DFT results

Formula, Space group, Method, Result
disodium dithionate, "P-31m, trigonal", r²SCAN, energy above hull 61 meV/atom; cohesive energy 4.19 eV/atom; density 2.51 g/cm³
BaVB2O6, "R-3, rhombohedral", r²SCAN+U, energy above hull 41 meV/atom; density 4.30 g/cm³